DFT results

r2SCAN+rVV10 run on Cu2Mg3Cl8 in C2/m finished: m*_e (∥ layers) = 0.41 m_e, m*_DOS (electrons) = 0.47 m_e, 300 K effective density of conduction-band states N_C = 8.1e+18 cm⁻³, gap to the next-higher conduction band = 0.87 eV, hole effective mass m_p* = 9.7 m_e, effective hole mass in the layer plane = 6.9 m_e